Computed values

Task: estimate the rVV10 result for TiPtSSe3 [Pm].
Answer: volume of the unit cell 129.7 Å³ and number of formula units Z 1

Q: What does PET-OMAD-S (machine-learned potential) give for SrZrPd$_{2}$Bi$_{2}$ [R3m]?
A: The unit cell volume (hexagonal axes) is 445.7 Å³ and the number of atoms in the cell is 18.

Task: estimate the DFT (r2SCAN) result for Ba$_{3}$MgAg$_{2}$ [P4/mmm].
Answer: unit-cell volume 219.7 Å³ and number of atoms in the cell 6

Q: What does r²SCAN0 give for marokite (CaMn$_{2}$O$_{4}$)?
A: The conventional cell volume (28 atoms) is 300.4 Å³.